DFT results

Ti6Si2BC (C2/m, monoclinic)
functional: PBEsol
unit cell volume (Z = 2): 271.1 Å³

Sc12Ir2Te3Se (P-6)
functional: PBEsol
unit cell volume: 376.5 Å³
number of atoms in the cell: 18

Cs2ScCl5 (P4/mmm)
functional: PET-OMat-S (machine-learned potential)
unit cell volume (Z = 1): 299.6 Å³
volume per atom: 37.45 Å³

Ag4AuSnSb2 (P-4m2)
functional: rMS-RPBEl
unit cell volume (8 atoms): 163.3 Å³

calcium carbide-II (C2/c, monoclinic)
functional: optB88-vdW
unit cell volume: 193.1 Å³
number of atoms in the cell: 12

lanthanum zirconium silicide LaZr2Si (Cmcm, orthorhombic)
functional: r²SCAN
unit cell volume: 397.7 Å³
number of atoms in the cell: 16
volume per atom: 24.85 Å³

zirconium niobium carbide Zr4NbC4 (I4/m, tetragonal)
functional: r²SCAN
unit cell volume: 253.8 Å³
number of atoms in the cell: 18

Zn2BiSbO6 (R-3)
functional: HSE06
unit cell volume (hexagonal axes, Z = 3): 392.8 Å³

CuAu-ordered GaAlAs2 (P-4m2)
functional: PBE+D3(BJ)
unit cell volume: 91.76 Å³
number of atoms in the cell: 4
volume per atom: 22.94 Å³

Sn2FeCrCu4S8 (I-4m2, tetragonal)
functional: r²SCAN
unit cell volume (32 atoms): 637.7 Å³

K3AlF6 (R-3)
functional: LDA
unit cell volume (hexagonal axes, 30 atoms): 431.5 Å³

Hf4Se4TeS3 (P3m1, trigonal)
functional: r²SCAN+D3(BJ)
unit cell volume: 303.4 Å³
number of formula units Z: 1

Ba5As2O2 (C2/m)
functional: r²SCAN+rVV10
unit cell volume (18 atoms): 552.1 Å³

intermetallic TaCo3 (I4/mmm, tetragonal)
functional: EAM (force field)
unit cell volume: 197.6 Å³
number of formula units Z: 4
volume per atom: 12.35 Å³

C12H4P2Se2 (P-1, triclinic)
functional: r²SCAN+rVV10
unit cell volume: 571.4 Å³
number of formula units Z: 2

intermetallic Nb2Au3 (Fmmm, orthorhombic)
functional: PET-OMAD-S (machine-learned potential)
unit cell volume (Z = 4): 338.8 Å³
volume per atom: 16.94 Å³